Simulation summary

[MACE-MPA-0 (machine-learned potential)] tetragonal TiRuIr₆ (P4/mmm, #123): unit cell volume (8 atoms) = 115.4 Å³